DFT results

Task: estimate the DFT (r2SCAN) result for MgRuZn (Imma).
Answer: distance to the convex hull 55 meV atom⁻¹, atomization energy per atom 3.29 eV per atom, electronic density of states at the Fermi level N(E_F) 0.43 per eV per atom, band value of the electronic specific heat coefficient 3.06 mJ/(mol K²) and crystallographic density D_x 6.73 g/cm3

Q: What does DFT (r2SCAN) give for YbCo3 (R-3m)?
A: The distance to the convex hull is 0.0 meV atom⁻¹, the atomization energy per atom is 4.10 eV per atom, the electronic density of states at the Fermi level N(E_F) is 1.02 per eV per atom, the band value of the electronic specific heat coefficient is 9.60 mJ/(mol K²), the crystallographic density D_x is 10.15 g/cm3 and the E_form (SOC) is -0.074 eV per atom.

Q: What does DFT (r2SCAN) give for Pd3S2 (R32)?
A: The vibrational contribution to the entropy at 50 K is 17.5 J/(mol K), the vibrational contribution to the entropy at 100 K is 55.0 J/(mol K), the vibrational contribution to the entropy at 200 K is 119.0 J/(mol K), the vibrational contribution to the entropy at 298 K is 164.0 J/(mol K), the vibrational contribution to the entropy at 600 K is 248.0 J/(mol K) and the vibrational contribution to the entropy at 1000 K is 311.0 J/(mol K).

Task: estimate the DFT (r2SCAN) result for La3Mg2Au3Tl (Amm2).
Answer: distance to the convex hull 0.0 meV atom⁻¹, atomization energy per atom 3.80 eV per atom, electronic density of states at the Fermi level N(E_F) 0.69 per eV per atom, band value of the electronic specific heat coefficient 14.67 mJ/(mol K²), crystallographic density D_x 9.10 g/cm3 and E_form (SOC) -0.769 eV per atom

Task: estimate the PBEsol+DMFT result for Ni6AgAl2 (Fmmm).
Answer: Sommerfeld coefficient γ 24.345 mJ/(mol K²)

Task: estimate the PBEsol+DMFT result for Ni4Au2Ag3 (C2/m) (same cell size and shape as Pd4Au2Ag3).
Answer: Sommerfeld coefficient γ 80.577 mJ/(mol K²)

Q: What does PET-OMAD-S (machine-learned potential) give for Li3HF2 (C2/c) (remark: doubtful)?
A: The linear CTE α_avg (300 K) is 34.25 ppm/°C, the mean Gruneisen parameter ⟨γ⟩ (300 K) is 1.608, the constant-pressure heat capacity at 300 K is 111.06 J/(mol K) and the S_298.15 is 87.12 J/(mol K).

Q: What does DFT (r2SCAN) give for NiRuAl2 (P4/mmm)?
A: The distance to the convex hull is 39 meV atom⁻¹, the atomization energy per atom is 5.27 eV per atom, the electronic density of states at the Fermi level N(E_F) is 0.33 per eV per atom, the band value of the electronic specific heat coefficient is 3.12 mJ/(mol K²) and the crystallographic density D_x is 7.05 g/cm3.

Task: estimate the DFT (r2SCAN) result for TiTaRh (Cmcm).
Answer: distance to the convex hull 53 meV atom⁻¹, atomization energy per atom 6.54 eV per atom, electronic density of states at the Fermi level N(E_F) 0.85 per eV per atom, band value of the electronic specific heat coefficient 6.03 mJ/(mol K²), crystallographic density D_x 11.57 g/cm3 and E_form (SOC) -0.513 eV per atom

Task: estimate the PBEsol+DMFT result for TiCo2Ga (Fm-3m) (+4.5% biaxial strain in the (001) plane, other dimensions held).
Answer: Sommerfeld coefficient γ 22.560 mJ/(mol K²)

Task: estimate the DFT (r2SCAN) result for EuBiO2(NO3) (Cm).
Answer: distance to the convex hull 34 meV atom⁻¹, atomization energy per atom 4.44 eV per atom, electronic density of states at the Fermi level N(E_F) 0.52 per eV per atom, band value of the electronic specific heat coefficient 9.76 mJ/(mol K²), crystallographic density D_x 6.72 g/cm3 and E_form (SOC) -1.460 eV per atom

Q: What does PBEsol+DMFT give for ZrV2N (P4/nmm) (same cell size and shape as ZrTa2N)?
A: The Sommerfeld coefficient γ is 17.956 mJ/(mol K²).